DFT results

zinc blende SnGe by PBEsol => cell volume 228.6 Å³, number of formula units Z 4
Sc3ZnAl3Si2 in P-62m by r2SCAN => unit-cell volume (Z = 1) 154.1 Å³
fluorite-type germanium dioxide by LAK => unit-cell volume 109.0 Å³, number of formula units Z 4, volume per atom 9.081 Å³
2H-tin disulfide in P-3m1 by r2SCAN+D3(BJ) => volume of the unit cell 68.90 Å³, number of formula units Z 1
Cd2SeTe in P3m1 by PET-MAD-S 1.6 (machine-learned potential) => cell volume 383.8 Å³, number of formula units Z 3
AlGaTi2 in Pmmm by PET-MAD-S 1.6 (machine-learned potential) => volume of the unit cell 63.03 Å³, number of atoms in the cell 4
LiNbO3-type nickel titanate by r2SCAN => unit cell volume (hexagonal axes, Z = 6) 300.2 Å³
In3NiRh2Mg3 in P-62m by r2SCAN => unit cell volume (9 atoms) 156.5 Å³